Computed values

At the r²SCAN+rVV10 level, amorphous Sr–Ta–Zr–O (14.1 at.% Sr, 11.2 at.% Ta, 10.8 at.% Zr and 63.8 at.% O) (remark: a learned potential made the glass) shows an electronic dielectric constant of 3.76 and a static dielectric constant of 16.8.
At the r²SCAN+rVV10 level, amorphous GeSeS (atomic ratio Ge:Se:S = 5:24:71) (remark: a learned potential made the glass) shows an electronic dielectric constant of 5.01 and a static dielectric constant of 5.54.
According to r²SCAN+rVV10, amorphous Hf–Al–Si–O–N (16.6 at.% Hf, 15.8 at.% Al, 8.1 at.% Si, 32.8 at.% O and 26.8 at.% N) (remark: a learned potential made the glass) has an electronic dielectric constant of 4.49 and a static dielectric constant of 15.9.
According to r²SCAN+rVV10, amorphous Te–O–W (25 at.% Te, 68.8 at.% O and 6.2 at.% W) (remark: a learned potential made the glass) has an electronic dielectric constant of 4.56 and a static dielectric constant of 26.2.
At the r²SCAN+rVV10 level, amorphous GeAsSe (atomic ratio Ge:As:Se = 17:28:55) (remark: a learned potential made the glass) shows an electronic dielectric constant of 7.74 and a static dielectric constant of 11.5.
At the r²SCAN+rVV10 level, amorphous La–Zr–O (22.6 at.% La, 14.5 at.% Zr and 62.9 at.% O) (remark: a learned potential made the glass) shows an electronic dielectric constant of 4.45 and a static dielectric constant of 27.6.
At the r²SCAN+rVV10 level, amorphous Si15Se85 (remark: a learned potential made the glass) shows an electronic dielectric constant of 5.86 and a static dielectric constant of 7.10.
At the r²SCAN+rVV10 level, amorphous Al50Si38Zr12 oxide (remark: a learned potential made the glass) shows an electronic dielectric constant of 2.73 and a static dielectric constant of 7.20.